NaCuZr2F11 (space group P-1) / r2SCAN+U / energy above hull: 11 meV/atom / density: 3.78 g/cm³
C15H18O7 (space group P2_1) / r2SCAN+rVV10 / energy above hull: 223 meV/atom / cohesive energy: 4.81 eV/atom / density: 1.45 g/cm³
BiScTe3 (space group R3m) / r2SCAN+rVV10 / energy above hull: 23 meV/atom / cohesive energy: 3.69 eV/atom / density: 6.55 g/cm³ / formation energy with spin-orbit coupling: -0.792 eV/atom
SrLa7Cu3ZnO16 (space group P1) / r2SCAN / energy above hull: 25 meV/atom / cohesive energy: 5.95 eV/atom / density: 6.89 g/cm³
ScBr3 (space group C2/m) / r2SCAN+rVV10 / energy above hull: 0.0 meV/atom / cohesive energy: 4.12 eV/atom / density: 3.92 g/cm³ [expt.: ScBr3 (R-3): cohesive energy 3.68 eV per atom (heats of formation), density 3.93 g/cm³]
Fr2NpS3 (space group C2/c) / r2SCAN+rVV10 / energy above hull: 0.0 meV/atom / density: 5.78 g/cm³ / formation energy with spin-orbit coupling: -1.617 eV/atom
RbTlAgCl3 (space group P2_1/m) / r2SCAN+rVV10 / energy above hull: 56 meV/atom / cohesive energy: 3.06 eV/atom / density: 4.45 g/cm³ / formation energy with spin-orbit coupling: -1.313 eV/atom
MgPdTe (space group C2) / r2SCAN / energy above hull: 83 meV/atom / cohesive energy: 3.39 eV/atom / density: 6.72 g/cm³ / formation energy with spin-orbit coupling: -0.690 eV/atom